First-principles data

hybrid DFT (HSE06) gives InSnO₃ in P-31m a volume of the conventional unit cell (10 atoms) of 171.0 Å³. PET-OMAD-S (machine-learned potential) gives In₃Ga₄N₇ in R3m a volume of the conventional unit cell (hexagonal axes) of 551.2 Å³ and a number of formula units Z of 3. DFT (r2SCAN) predicts that InAu₂Sb in Pm has a volume of the conventional unit cell of 88.36 Å³, a number of formula units Z of 1 and a volume per atom of 22.09 Å³. DFT (r2SCAN) predicts that PbSiP₂ in I-42d has a volume of the conventional unit cell of 362.3 Å³, a number of formula units Z of 4 and a volume per atom of 22.64 Å³. PET-MAD-S 1.6 (machine-learned potential) predicts that MgTaN₂ in R-3m has a volume of the conventional unit cell (hexagonal axes) of 125.3 Å³, a number of atoms in the cell of 12 and a volume per atom of 10.44 Å³. DFT (PBEsol) gives PtPd₂Ni in R3m a volume of the conventional unit cell (hexagonal axes, Z = 6) of 330.1 Å³. DFT (r2SCAN) gives ZnNi₃S₄ in P-43m a volume of the conventional unit cell (Z = 1) of 132.8 Å³ and a volume per atom of 16.60 Å³. DFT (r2SCAN) predicts that Na₃LuSb₂ in P-3m1 has a volume of the conventional unit cell of 154.4 Å³ and a number of formula units Z of 1.